Simulation summary

compound; space group; method; result
Cs2Lu2Bi2S; I4/mmm; r²SCAN; cell volume V (14 atoms) 532.1 Å³
Ru4NiSi5; C2/m; PET-OMat-S (machine-learned potential); unit cell volume (20 atoms) 249.6 Å³
H4MnAs3NS6; R3; HSE06; "cell volume (hexagonal axes, 45 atoms) 847.2 Å³; volume per atom 18.83 Å³"
ScRh3B2; P6/mmm; MS2; "volume of the unit cell 75.19 Å³; number of formula units Z 1; volume per atom 12.53 Å³"
Cr2Ti2O7; P-1; r2SCAN+U; unit cell volume (Z = 2) 225.5 Å³
CsBeBN2; Pmc21; r2SCAN+rVV10; "cell volume V (Z = 2) 144.6 Å³; volume per atom 14.46 Å³"
LaZn4; Cmcm; r²SCAN; "volume of the conventional unit cell (Z = 4) 382.2 Å³; volume per atom 19.11 Å³"
Sc4MnCu3; Pmmm; PET-OMat-S (machine-learned potential); "unit-cell volume 137.3 Å³; number of formula units Z 1"
CuAu-ordered AlGaAs2; -; PBE+D3(BJ); "volume of the conventional unit cell 91.32 Å³; number of formula units Z 1"
Sr2CaCoS6; P2_1/c; r2SCAN+rVV10; "volume of the unit cell 435.9 Å³; number of formula units Z 2"
Zr2Al; I4/mcm; HISS; conventional cell volume (Z = 4) 252.8 Å³
Pd4Au3Sb; I4/mmm; r²SCAN; "cell volume V 266.2 Å³; number of formula units Z 2"